formula & space group & case & theory & remark & energy of defect formation with the Fermi level at the gap centre [eV] \\
\hline
Nb7TaLi8O24 & R3, no. 146 & Mg(Li), Wyckoff site 9b, x = 0.17, y = 0.83, z = 0.33, growth conditions minimizing the defect formation energy & r2SCAN with HSE06 band edges & further charges may be stable & -1.41 \\
Al2O3 & Pna21, no. 33 & V(Al), 4a site, fractional coordinates 0.18, 0.35, 0.2, growth limit where the defect forms most readily & r2SCAN with HSE06 band edges & - & 0.40 \\
Sr2YSbO6 & P21/c & Zr on Y's site, in the growth that favours it most & r2SCAN with HSE06 band edges & further charges may be stable & -0.24 \\
β-YF3 & - & V(F), 8d site (0.17, 0.56, 0.88), growth conditions most favorable to the defect & r2SCAN with HSE06 band edges & further charges may be stable & -1.33 \\
GaScBi2O6 & P21/c, no. 14 & V(O), site 4e, (x, y, z) = (0.15, 0.19, 0.45), μ limit with the lowest defect E_form & r2SCAN with HSE06 band edges & further charges may be stable & 1.35 \\
Al2Se3 & Cc, no. 9 & H(i), growth conditions most conducive to defect formation & r2SCAN with HSE06 band edges & - & 1.56 \\
double perovskite Ca2NaIO6 & - & V(O), Wyckoff position 4e at (0.18, 0.17, 0.45), chemical potentials fixed by the host's decomposition products & r2SCAN with HSE06 band edges & further charges may be stable & 1.96 \\
ScBiSr2O6 & P21/c, no. 14 & Sr(Sc), growth conditions most conducive to defect formation & r2SCAN with HSE06 band edges & further charges may be stable & 1.60 \\